Simulation summary

Hf2Cr3Si in P63/mmc; DFT (r2SCAN); volume of the unit cell (Z = 2) 180.1 Å³
Ta$_2$VC$_2$ in R$\bar{3}$m; r2SCAN+D3(BJ); volume of the unit cell (hexagonal axes, 15 atoms) 176.1 Å³; volume per atom 11.74 Å³
C$_{12}$H$_{17}$NO$_7$ in C2; r2SCAN+rVV10; volume of the unit cell (148 atoms) 1316 Å³
AgCuI$_2$ in I$\bar{4}$2d; DFT (r2SCAN); volume of the unit cell (16 atoms) 499.2 Å³
PdTeSe in C2/m; PET-OMat-S (machine-learned potential); volume of the unit cell 274.9 Å³; number of atoms in the cell 12
Zr$_2$OSe$_3$ in P2$_1$/m; r2SCAN+rVV10; volume of the unit cell (Z = 2) 242.3 Å³; volume per atom 20.19 Å³
zinc-blende gallium monophosphide in F$\bar{4}$3m; PBE+D3; volume of the unit cell (8 atoms) 164.4 Å³
Bi$_3$AlSe$_6$ in R3m; DFT-LDA; volume of the unit cell (hexagonal axes) 764.8 Å³; number of formula units Z 3
GeSc$_2$Te$_4$ in R$\bar{3}$m; r2SCAN+rVV10; volume of the unit cell (hexagonal axes, Z = 3) 610.8 Å³
Pb4FeSb6S14 in P21/c; B3LYP (remark: it relaxed far from the starting structure); volume of the unit cell 1406 Å³; number of formula units Z 2
hexagonal close-packed metallic rhodium; rSCAN; volume of the unit cell (2 atoms) 27.83 Å³
Cs$_2$AuZn$_2$ in P3m1; rev-vdW-DF2; volume of the unit cell (Z = 1) 199.8 Å³
InAl$_4$ in I4/mmm; DFT (PBE); volume of the unit cell 187.0 Å³; number of atoms in the cell 10
SrAg$_2$Te$_2$ in C2/c; hybrid DFT (HSE06); volume of the unit cell 634.8 Å³; number of atoms in the cell 20; volume per atom 31.74 Å³
Y$_7$RuS$_5$ in Cmc2$_1$; DFT (r2SCAN); volume of the unit cell 1171 Å³; number of formula units Z 4; volume per atom 22.52 Å³
Ca2IrCuGa in Imm2; DFT (r2SCAN); volume of the unit cell (Z = 2) 204.5 Å³
dinickel silicide in I4/mcm; DFT (r2SCAN); volume of the unit cell 133.2 Å³; number of atoms in the cell 12; volume per atom 11.10 Å³
Au$_3$AgZn$_4$ in R$\bar{3}$m; r2SCAN+SOC; volume of the unit cell (hexagonal axes) 372.1 Å³; number of atoms in the cell 24
Nb4Co3 in P6/mmm; DFT-LDA; volume of the unit cell 97.10 Å³; number of atoms in the cell 7
Ru4FeGa5 in P4/mmm; DFT (r2SCAN) (remark: doubtful); volume of the unit cell (10 atoms) 133.8 Å³; volume per atom 13.38 Å³
bismuth trisulfide in R$\bar{3}$c; hybrid DFT (HSE06); volume of the unit cell (hexagonal axes, 30 atoms) 838.2 Å³; volume per atom 27.94 Å³
BaSrCa$_4$P$_2$Sb$_2$ in I4mm; DFT (r2SCAN); volume of the unit cell 737.9 Å³; number of formula units Z 2
lutetium(III) oxide in R$\bar{3}$c; DFT (r2SCAN); volume of the unit cell (hexagonal axes) 407.7 Å³; number of formula units Z 6
B2 MgAu in Pm-3m; LAK; volume of the unit cell (Z = 1) 36.37 Å³